Calculated properties

r2SCAN+rVV10 predicts that TaNbN2 in No. 164 (ε_biax = +2.4% in the (0001) plane) has a N(E) within ~0.2 eV of EF of 0.207 states/eV per atom.
r²SCAN predicts that InGaTe5(1 0 0) in No. 82 (15.9 Å thick film) has a surface EA of 4.32 eV.